DFT results

MnY2AsO8 (I-4m2); r²SCAN+rVV10; net magnetization: 0.17 μB per atom
GeNb3S6 (P63/mcm); r²SCAN+rVV10; net magnetization: 0.00 μB per atom
VTi3S6 (R-3); r2SCAN meta-GGA; net magnetization: 0.00 μB per atom
PtTa4P (P4/mcc); r2SCAN meta-GGA; net magnetization: 0.00 μB per atom
Rb2Sc2UTe6 (C2/m); r²SCAN+rVV10; net magnetization: 0.00 μB per atom
W2SrO6 (C2/m); HSE06 hybrid DFT; net magnetization: 0.00 μB per atom
Mo4NbN3 (C2/m); DFT-LDA; net magnetization: 0.00 μB per atom
Mn2Cd3SeTe4 (I-4m2); PBEsol+U (remark: not the ground state); net magnetization: 1.00 μB per atom